Simulation summary

AlRuO4 in P21/c, interstitial N
functional: DFT (r2SCAN)
relaxation volume of one N interstitial: 12.5 Å³
N-induced change in net cell magnetic moment (one atom added): 0.99 μ_B